Calculated properties

Pd2Co3Si10 in R-3m was studied in DFT-PBEsol, where its unit cell volume (hexagonal axes) equals 616.5 Å³ and its number of formula units Z equals 3.

Within DFT (r2SCAN), ZrTi$_3$As$_2$ in I4mm is found to have a unit cell volume of 202.4 Å³ and a number of formula units Z of 2.